Calculated properties

Within r2SCAN, ordered Ba0.5Sr0.5F2 (space group I4_1/amd) (at a temperature of 300 K) is found to have a median free path (heat carriers) of 40 nm, a median speed (heat carriers) of 2.4 km/s and a median lifetime (heat carriers) of 12 ps. Within r2SCAN, Ga2GeO5 (space group Cmcm) (at 300 K) is found to have a median free path (heat carriers) of 20 nm, a median speed (heat carriers) of 3.3 km/s and a median lifetime (heat carriers) of 3.7 ps. Fe5O8 (space group C2/m) (at a temperature of 300 K) was studied in r2SCAN+U, where its median free path (heat carriers) equals 27 nm, its median speed (heat carriers) equals 3.5 km/s and its median lifetime (heat carriers) equals 6.9 ps. murdochite-type Ni6MnO8 (space group Fm-3m) (at a temperature of 300 K) was studied in r2SCAN+U, where its median free path (heat carriers) equals 120 nm, its median speed (heat carriers) equals 3.7 km/s and its median lifetime (heat carriers) equals 30 ps. Within r2SCAN, NiGaCr4Se8 (space group F-43m) (at a temperature of 600 K) is found to have a median free path (heat carriers) of 42 nm, a median speed (heat carriers) of 2.4 km/s and a median lifetime (heat carriers) of 15 ps. Within r2SCAN+rVV10, CsSnSe3 (space group P-1) (at a temperature of 300 K) is found to have a median free path (heat carriers) of 14 nm, a median speed (heat carriers) of 1.4 km/s and a median lifetime (heat carriers) of 8.6 ps. Within r2SCAN, Ca3PbH2 (space group Cmcm) (at 600 K) is found to have a median free path (heat carriers) of 14 nm, a median speed (heat carriers) of 2.1 km/s and a median lifetime (heat carriers) of 6.3 ps. Bi2NiO6 (space group Pnnm) (at 600 K) was studied in r2SCAN+U, where its median free path (heat carriers) equals 37 nm, its median speed (heat carriers) equals 2.6 km/s and its median lifetime (heat carriers) equals 12 ps. Within r2SCAN, Fe3VSe4 (space group P-4) (at 300 K) is found to have a median free path (heat carriers) of 86 nm, a median speed (heat carriers) of 1.7 km/s and a median lifetime (heat carriers) of 44 ps. ordered Mg0.5Cd0.5SnAs2 (space group I-4) (at a temperature of 300 K) was studied in r2SCAN+rVV10, where its median free path (heat carriers) equals 230 nm, its median speed (heat carriers) equals 2.0 km/s and its median lifetime (heat carriers) equals 89 ps. Within r2SCAN+rVV10, ordered In0.5Ga0.5As (space group I-42d) (at a temperature of 300 K) is found to have a median free path (heat carriers) of 270 nm, a median speed (heat carriers) of 2.4 km/s and a median lifetime (heat carriers) of 100 ps. stibivanite-2M (VSb2O5) (at a temperature of 600 K) was studied in r2SCAN+U, where its median free path (heat carriers) equals 4.8 nm, its median speed (heat carriers) equals 2.1 km/s and its median lifetime (heat carriers) equals 2.6 ps. Within r2SCAN+rVV10, V3MoS8 (space group Cm) (at a temperature of 300 K) is found to have a median free path (heat carriers) of 78 nm, a median speed (heat carriers) of 3.7 km/s and a median lifetime (heat carriers) of 17 ps. Within r2SCAN, hexagonal InGaO3 (space group P6_3/mmc) (at a temperature of 600 K) is found to have a median free path (heat carriers) of 41 nm, a median speed (heat carriers) of 3.4 km/s and a median lifetime (heat carriers) of 10 ps. Within r2SCAN+U, La2NiTiO6 (space group P2_1/c) (at a temperature of 600 K) is found to have a median free path (heat carriers) of 31 nm, a median speed (heat carriers) of 3.2 km/s and a median lifetime (heat carriers) of 6.5 ps. Within r2SCAN+U, LaCo3Cr4O12 (space group Im-3) (at a temperature of 300 K) is found to have a median free path (heat carriers) of 90 nm, a median speed (heat carriers) of 4.0 km/s and a median lifetime (heat carriers) of 16 ps.